## MgHg2ZnTe4 (#156)
r2SCAN results
volume: 33.3 Å³ per atom